Simulation summary

| Crystal | Symmetry | Theory | DOS(E$_{F}$) [per eV per atom] |
|---|---|---|---|
| BaCa$_{2}$Zn$_{6}$ | P6/mmm | r²SCAN | 0.60 |
| MgIr$_{3}$B | P$\bar{6}$2m | r²SCAN | 0.55 |
| ErPdSi | Pmmn | r²SCAN | 0.28 |
| La12Pd5In | Immm | r²SCAN | 0.91 |
| YMg$_{6}$Cu$_{6}$ | Immm | r²SCAN | 0.43 |
| Fe$_{4}$Al$_{13}$ | C2/m | r²SCAN | 0.27 |
| Y3GeC | Pnma | r²SCAN | 0.45 |
| ScNb$_{5}$ | Cmmm | r²SCAN | 1.45 |
| Ti$_{4}$ZnInC$_{2}$ | P$\bar{6}$m2 | r²SCAN | 0.48 |
| La$_{2}$YPd$_{9}$ | P4/mmm | r²SCAN | 0.24 |
| Ti$_{6}$AuSb | Pm$\bar{3}$ | r²SCAN | 0.71 |
| BaMg$_{4}$Si$_{2}$ | Cmmm | r²SCAN | 0.28 |
| Ti$_{8}$AlSb$_{2}$ | C2/m | r²SCAN | 0.53 |
| VRhPt$_{4}$ | Cmc2$_{1}$ | r²SCAN | 0.79 |
| CuAsO$_{3}$ | Pmma | r²SCAN+rVV10 | 0.058 |
| AuTi3S6 | R-3 | r²SCAN | 0.35 |
| Ca$_{3}$Pd$_{2}$Cu$_{7}$ | R$\bar{3}$m | r²SCAN | 0.42 |
| Pd$_{2}$PtZn$_{4}$ | Cmmm | r²SCAN | 0.28 |
| BaYAg$_{2}$ | P4/mmm | r²SCAN | 0.91 |
| Pd$_{2}$Au$_{6}$Bi | C2/m | r²SCAN | 0.32 |
| LiCa$_{3}$PtO$_{6}$ | R$\bar{3}$c | r²SCAN | 0.38 |
| La2Ni3PdP4 | P-4m2 | r²SCAN | 0.37 |
| Y$_{3}$Pt$_{4}$Si$_{4}$ | Immm | r²SCAN | 0.31 |
| Hf3Ru4Sn | Pmmm | r²SCAN | 0.063 |
| Sr$_{3}$Pt$_{3}$Zn$_{8}$ | Immm | r²SCAN | 0.41 |
| Cu$_{8}$GaGe$_{2}$ | Immm | r²SCAN | 0.27 |
| Sr$_{2}$PtCuIn$_{4}$ | Amm2 | r²SCAN | 0.40 |
| Mg$_{8}$Au$_{2}$Ga | Immm | r²SCAN | 0.28 |
| CaCu5-type LaCu$_{5}$ | P6/mmm | r²SCAN | 0.61 |
| Mg$_{4}$Ag$_{2}$In$_{3}$ | P$\bar{1}$ | r²SCAN | 0.34 |
| Nd$_{4}$MgIr | F$\bar{4}$3m | r²SCAN | 0.73 |
| Ba4PI3 | Cmmm | r²SCAN+rVV10 | 0.40 |